{"formula": "Li₂IrPd", "sg": "R3̄m", "xc": "DFT (r2SCAN)", "phonon contribution to the resistivity at T = 300 K along the best-conducting axis [μΩ-cm]": 5.63, "electrical resistivity anisotropy ratio (max/min)": 54.13, "r2SCAN electron-phonon resistivity at 77 K in the Ziman approximation [μΩ-cm]": 1.52, "r2SCAN relative temperature coefficient of the electron-phonon resistivity, d(ln ρ)/dT, at 300 K [% per K]": 0.355, "Drude momentum relaxation time at T = 300 K calculated with r²SCAN [fs]": 14.4, "Drude plasma frequency calculated with r2SCAN [eV]": 6.38}
{"formula": "Sr2Cu2I", "sg": "P-6m2", "xc": "DFT (r2SCAN)", "cell volume per atom [Å3/atom]": 29}
{"formula": "RbAlSb₂", "sg": "P2₁", "xc": "r2SCAN+rVV10", "cell volume per atom [Å3/atom]": 35}
{"formula": "manganese metal", "sg": "Im3̄m", "observed": "density 6.28 g/cm³ (δ); Mn (I-43m): cohesive energy 279 kJ/mol", "xc": "DFT (r2SCAN)", "ρ [g/cm3]": 6.11, "cohesive energy of the solid [eV per atom]": 3.23, "density of states at the Fermi energy [per eV per atom]": 0.706}
{"formula": "InAlNSb", "sg": "P3m1", "xc": "PET-OMAD-S (machine-learned potential)", "lowest q = 0 optical phonon frequency ν_opt (minus sign if imaginary) [1/cm]": 54.55}
{"formula": "In2AlAs3", "sg": "P-3m1", "xc": "DFT (PBEsol)", "elastic stiffness constant C33 [GPa]": 96.14, "elastic stiffness constant C44 [GPa]": 37.30, "Hill-averaged Poisson ratio": 0.355, "polycrystalline longitudinal elastic wave velocity vl [km s⁻¹]": 4.150, "transverse elastic wave velocity in the polycrystal [km s⁻¹]": 1.969, "Debye temperature from elastic constants [K]": 238.6}
{"formula": "potassium selenide", "sg": "P4₂/mnm", "xc": "r2SCAN+rVV10", "calculated energy band gap [eV]": 1.7}
{"formula": "hcp sodium", "observed": "Na (Im-3m): shear modulus 2.53 GPa; Na (bcc, Im-3m): Young's modulus 6.8 GPa", "xc": "DFT (PBE)", "DOS within ~0.2 eV of EF [states/eV per atom]": 0.440, "average vF [10⁵ m/s]": 11.23, "G_VRH [GPa]": 4.04, "isotropic Young's modulus in the Voigt–Reuss–Hill (VRH) scheme [GPa]": 10.46, "elastic stiffness constant C11 [GPa]": 14.27, "elastic stiffness constant C12 [GPa]": 6.40}
{"formula": "zirconium titanate", "sg": "I4₁/amd", "observed": "ZrTiO4 (Pbcn): refractive index 2.2 (film, at 500 nm)", "xc": "r2SCAN with independent particles and HSE06's gap, at 589 nm", "refractive index at 589 nm": 2.15}
{"formula": "palmierite-type Ba3Nb2O8", "sg": "R-3m", "xc": "hybrid DFT (HSE06)", "formation energy per atom [eV per atom]": -3.0}
{"formula": "HfAu₂Al", "sg": "Fm3̄m", "xc": "PET-OMAD-S (machine-learned potential)", "incompressibility [GPa]": 145}
{"formula": "cubic calcium fluoride", "observed": "band gap 11.8 eV", "xc": "DFT (PBEsol)", "calculated energy band gap [eV]": 7.2}
{"formula": "PtAu", "sg": "P4/mmm", "xc": "DFT (PBEsol)", "remark": "doubtful", "DOS within ~0.4 eV of EF [states/eV per atom]": 0.798}
{"formula": "NiGe₂S₂", "sg": "P2₁/c", "xc": "DFT (r2SCAN)", "cell volume per atom [Å3/atom]": 17}
{"formula": "Ba7PbCl16", "sg": "Pmmm", "xc": "r2SCAN+rVV10", "ρ [g/cm3]": 3.79, "energy above the convex hull of competing phases [meV/atom]": 21, "cohesive energy of the solid [eV per atom]": 4.47}
{"formula": "Zr₂HfC₃", "sg": "P3̄m1", "xc": "DFT (r2SCAN)", "cell volume per atom [Å3/atom]": 13}
{"formula": "2H-tantalum ditelluride", "xc": "r2SCAN+rVV10", "remark": "the magnetic order is undecided", "maximum local moment m_max [Bohr magnetons]": 0.43, "magnetic polarization J [T]": 0.10, "magnitude of the spin polarization at the Fermi level [%]": 15, "ferromagnetic stabilization energy relative to the lowest competing magnetic order [meV per magnetic atom]": 1.2}
{"formula": "SnSi5", "sg": "I-4m2", "case": "-3% biaxial strain in the (001) plane", "xc": "LAK", "cell volume per atom [Å3/atom]": 22}
{"formula": "LiPt₂Zn", "sg": "Fm3̄m", "xc": "DFT (r2SCAN)", "ρ [g/cm3]": 14.39, "cohesive energy of the solid [eV per atom]": 4.24, "density of states at the Fermi energy [per eV per atom]": 0.28}
{"formula": "HfTaNb₂N₄", "sg": "P4mm", "xc": "PET-OMat-S (machine-learned potential)", "lowest q = 0 optical phonon frequency ν_opt (minus sign if imaginary) [1/cm]": 65.23}
{"formula": "lanthanum monosulfide", "sg": "P6₃/mmc", "observed": "LaS (NaCl type, Fm-3m): resistivity 30 μΩ cm; LaS (cubic, Fm-3m): resistivity 25 μΩ cm", "xc": "DFT (PBEsol)", "ρab (phonon-limited, 300 K) [μΩ-cm]": 51.24, "e-ph resistivity at 300 K (I ∥ c) [μΩ-cm]": 28.86, "λ": 0.432, "electron mean free path at 300 K [nm]": 5.531}
{"formula": "CsCaYCl6", "sg": "P312", "xc": "DFT (PBE)", "net spin moment [μB/atom]": 0.0}
{"formula": "KAuBr₄", "sg": "P2₁/c", "xc": "r2SCAN+rVV10", "ρ [g/cm3]": 4.94, "energy above the convex hull of competing phases [meV/atom]": -35, "cohesive energy of the solid [eV per atom]": 2.61}
{"formula": "Zn₂SSe", "sg": "P3m1", "case": "(0001)-plane biaxial strain: -0.8%", "xc": "DFT (PBEsol)", "lowest q = 0 optical phonon frequency ν_opt (minus sign if imaginary) [1/cm]": 58.54}